With DFT (r2SCAN), we obtain for Au2In3 (space group No. 194) an imaginary part of the interband dielectric function at 3 eV of 7.6 and an imaginary part of the interband dielectric function at 5 eV of 3.3.